Calculated properties

r2SCAN+rVV10 predicts that CsPuGeSe4 (space group #2) has a hull distance of 0.0 meV atom⁻¹, a cohesive energy (E_coh) of 4.02 eV atom⁻¹, a theoretical density of 5.84 g/cc and a formation enthalpy with spin-orbit coupling of -1.235 eV atom⁻¹.

r2SCAN+rVV10 gives C20H28CuN10O8 (space group P-1) a hull distance of 336 meV atom⁻¹, a cohesive energy (E_coh) of 4.57 eV atom⁻¹ and a theoretical density of 1.67 g/cc.

r2SCAN+rVV10 gives Rb2Cd3Cl8 (space group C2/m) a hull distance of 34 meV atom⁻¹, a cohesive energy (E_coh) of 2.95 eV atom⁻¹ and a theoretical density of 3.36 g/cc.

r2SCAN+rVV10 gives K2AgAuS2 (space group #12) a hull distance of 3 meV atom⁻¹, a cohesive energy (E_coh) of 3.31 eV atom⁻¹, a theoretical density of 4.80 g/cc and a formation enthalpy with spin-orbit coupling of -0.811 eV atom⁻¹.

r2SCAN+rVV10 predicts that Y2Br2Cl (space group C2/m) has a hull distance of 0.0 meV atom⁻¹, a cohesive energy (E_coh) of 4.52 eV atom⁻¹ and a theoretical density of 4.49 g/cc.

DFT (r2SCAN) predicts that Nb4Ni5Sn5 (space group #82) has a hull distance of 0.0 meV atom⁻¹, a cohesive energy (E_coh) of 4.96 eV atom⁻¹, a theoretical density of 8.02 g/cc and a formation enthalpy with spin-orbit coupling of -0.295 eV atom⁻¹.

DFT (r2SCAN) predicts that LuWO4Cl (space group #12) has a hull distance of 5 meV atom⁻¹, a cohesive energy (E_coh) of 6.36 eV atom⁻¹, a theoretical density of 6.49 g/cc and a formation enthalpy with spin-orbit coupling of -2.784 eV atom⁻¹.

r2SCAN+rVV10 gives C8H9N3O3 (space group #4) a hull distance of 366 meV atom⁻¹, a cohesive energy (E_coh) of 4.75 eV atom⁻¹ and a theoretical density of 1.57 g/cc.

r2SCAN+rVV10 predicts that K4Ag2AsP (space group #38) has a hull distance of 1 meV atom⁻¹, a cohesive energy (E_coh) of 2.54 eV atom⁻¹ and a theoretical density of 3.52 g/cc.

r2SCAN+rVV10 predicts that Cs2PuS3 (space group P21/m) has a hull distance of 0.0 meV atom⁻¹, a cohesive energy (E_coh) of 4.11 eV atom⁻¹, a theoretical density of 5.22 g/cc and a formation enthalpy with spin-orbit coupling of -1.708 eV atom⁻¹.

DFT (r2SCAN) gives Ti2Fe2Co2GaAl (space group #115) a hull distance of 36 meV atom⁻¹, a cohesive energy (E_coh) of 4.73 eV atom⁻¹ and a theoretical density of 7.34 g/cc.

DFT (r2SCAN) gives Na2BeGeAs2 (space group #156) a hull distance of 17 meV atom⁻¹, a cohesive energy (E_coh) of 3.03 eV atom⁻¹ and a theoretical density of 3.61 g/cc.

r2SCAN+rVV10 predicts that Cs3Sc2As3 (space group #11) has a hull distance of 17 meV atom⁻¹, a cohesive energy (E_coh) of 3.53 eV atom⁻¹ and a theoretical density of 4.12 g/cc.

r2SCAN+U predicts that Li21Fe4O16 (space group #5) has a hull distance of 30 meV atom⁻¹ and a theoretical density of 2.68 g/cc.

DFT (r2SCAN) predicts that Sr2GeAsN (space group #11) has a hull distance of 103 meV atom⁻¹, a cohesive energy (E_coh) of 3.91 eV atom⁻¹ and a theoretical density of 4.74 g/cc.

r2SCAN+U predicts that Li4CoAlO6 (space group #5) has a hull distance of 35 meV atom⁻¹ and a theoretical density of 3.60 g/cc.